When Ba2SrCaCu in P4/mmm is calculated with r²SCAN, the mean Bader basin volume (Ba) is 42.2 Å³, the mean Bader basin volume (Sr) is 68.3 Å³, the mean Bader basin volume (Ca) is 39.5 Å³ and the mean Bader basin volume (Cu) is 49.6 Å³.

We ran r2SCAN+U on monoclinic Pb2V5O12 in #13 and found that its shear modulus is 39.0 GPa, its Young's modulus is 96.3 GPa, its Poisson ratio is 0.24, its density is 5.66 g/cm³, its hydrostatic bulk modulus is 41.7 GPa and its universal anisotropy index is 3.1.

When a H interstitial in orthorhombic zinc silicon nitride is calculated with DD-RSH-CAM, the transition level above valence band (+1/-1) is 4.05 eV and the transition level below conduction band (+1/-1) is 1.44 eV.

When orthorhombic YIrAl2 in #63 is calculated with r²SCAN, the resistivity times mean free path along worst axis is 18.1 ×10⁻¹⁶ Ω m².

We ran GGA-PBEsol on monoclinic InSnSb in #8 and found that its volume is 27.0 Å³/atom.

When the (0 1 0) orthorhombic CsNa2F3 surface in #71 (9.1 Å thick film) is calculated with GGA-PBEsol, the surface energy is 0.28 J/m2.

We ran r²SCAN on orthorhombic La3RhO7 in #63 and found that its mean Bader basin volume (La) is 18.0 Å³, its mean Bader basin volume (Rh) is 10.4 Å³ and its mean Bader basin volume (O) is 13.4 Å³.

When R-3m NaHF2(01-12) on P213 RuSi(100) is calculated with r2SCAN+rVV10, the work of separation is 0.51 J/m², the shortest distance across is 2.27 Å and the interface dipole is -0.99 eV.

We ran HSE on p-type carriers in monoclinic HoWO4Cl in #12 and found that its Seebeck coefficient at 600 K (doping 1e+18 per cm³) is 747 μV/K, its Seebeck coefficient at 600 K (doping 1e+19 per cm³) is 549 μV/K, its Seebeck coefficient at 600 K (doping 1e+20 per cm³) is 349 μV/K and its Seebeck coefficient at 600 K (doping 1e+21 per cm³) is 141 μV/K.

We ran PET-OMat-S+D3(BJ) (machine-learned potential) on monoclinic InGaSb2 in #8 and found that its shear modulus (Hill average) is 21.98 GPa, its Young's modulus (Hill average) is 56.56 GPa, its highest zone-centre vibration of the computed cell is 211.6 cm⁻¹, its Poisson's ratio (Hill average) is 0.287, its Vickers hardness (empirical estimate) is 3.319 GPa and its longitudinal speed of sound in a polycrystal is 3.629 km/s.

When Cl on S's site in Sr4SeS3 in C2/m (site 2d at 0 0.5 0.5, in the growth that favours it most) is calculated with r2SCAN+rVV10 with HSE06 band edges, the formation energy with Fermi level at valence band top (charge +1) is -3.06 eV and the formation energy with Fermi level at valence band top (charge 0) is 0.16 eV.

We ran GGA-PBEsol on NbVMo2B4 in Amm2 and found that its formation energy is -0.72 eV/atom.

When monoclinic RbAg3GeS4 in #11 is calculated with HSE, the computed band gap is 2.27 eV.

When monoclinic FeTa2S6 in #8 is calculated with r2SCAN+rVV10, the gap slope with pressure is -17.0 meV/GPa, the computed gap slope with log volume is 0.63 eV, the computed least direct gap slope with log volume is 0.17 eV and the hydrostatic bulk modulus is 37.2 GPa.

We ran r²SCAN on glassy Hf-Al-Zr-O (cation ratio Hf:Al:Zr = 55:40:5) (remark: a learned potential made the glass) and found that its static dielectric constant is 15.150.

We ran r2SCAN+rVV10 on rhombohedral Ba3GdTiS6 in #167 and found that its nearest neighbours (Ti–S) is 2.52 Å, its nearest neighbours (Gd–S) is 2.76 Å and its nearest neighbours (Ba–S) is 3.15 Å.

We ran r2SCAN+rVV10 on Sr2Eu2P2O in I4/mmm and found that its states at the Fermi level is 0.084 per eV per atom.

When orthorhombic palladium diselenide is calculated with r2SCAN+SOC (remark: The undoped crystal's own electrons and holes change the coefficient by 10 μV/K or more up to 10²⁰ per cm³ at 300 K, up to 10²⁰ at 600 K and up to 10²⁰ at 900 K, and the second set's often at heavier doping and lower temperature too. Those values, of which some even have their sign reversed, hang on the overlap, and on giving electrons and holes the same relaxation time. r2SCAN can close a real gap. HSE06 gives these bands a gap of 0.57 eV), the undoped conductivity over relaxation time (c, 300 K) is 3.8 ×10¹⁸ per Ω m s, the undoped conductivity over relaxation time (c, 600 K) is 9.2 ×10¹⁸ per Ω m s and the undoped conductivity over relaxation time (c, 900 K) is 16 ×10¹⁸ per Ω m s.

When tetragonal Ti4CrC2N3 in #107 is calculated with r²SCAN (remark: not the ground state; doubtful), the formation energy is -1.37 eV/atom.

We ran r2SCAN+rVV10 on triclinic C11H17N5O in #2 and found that its electrons per atom (filled shells, C 2p) is 2.8, its band centre from the valence band top (filled shells, C 2p) is -4.12 eV, its electrons per atom (filled shells, H 1s) is 0.7, its band centre from the valence band top (filled shells, H 1s) is -4.34 eV, its electrons per atom (filled shells, O 2p) is 4.7 and its band centre from the valence band top (filled shells, O 2p) is -2.56 eV.

When orthorhombic RhPt3B4 in #21 is calculated with PET-OMat-S (machine-learned potential) (remark: doubtful: the cell and its end members may not have kept one structure), the energy of mixing from PtB and RhB in the I4/mmm structure is -21.91 meV/atom.

We ran r2SCAN+rVV10 on monoclinic La6Ge2PTe3 in #12 and found that its states at the Fermi level per eV per atom of its element (Te 5p) is 0.047.

We ran r2SCAN+rVV10 on monoclinic Ba6PoSe5 in #12 and found that its field gradient Vzz (Po) is -0.70 ×10²¹ V/m² and its field gradient's asymmetry (Po) is 0.13.

We ran r²SCAN on AgCu2SiSe4 in I-42m and found that its electrons per atom (filled shells, Ag 4d) is 9.8, its band centre from the Fermi level (filled shells, Ag 4d) is -3.65 eV, its electrons per atom (filled shells, Cu 3d) is 9.7, its band centre from the Fermi level (filled shells, Cu 3d) is -2.00 eV, its electrons per atom (filled shells, Si 3p) is 2.3 and its electrons per atom (filled shells, Se 4p) is 4.7.